First-principles data

Task: estimate the SCAN+rVV10 result for La2NiSi (R3m, rhombohedral).
Answer: volume of the conventional unit cell (hexagonal axes) 267.1 Å³ and number of atoms in the cell 12